Calculated properties

HSE gives C substituting for O (CO) in tetragonal La2Pd2O5 (P42/m) (site 8k at 0.2 0.59 0.24) a transition level ε(+2/+1) measured from the VBM of 1.05 eV, a transition level ε(+2/+1) measured down from the CBM of 1.82 eV, a transition level ε(+1/0) measured from the VBM of 1.17 eV, a transition level ε(+1/0) measured down from the CBM of 1.70 eV, a transition level ε(0/−1) measured from the VBM of 1.91 eV and a transition level ε(0/−1) measured down from the CBM of 0.96 eV.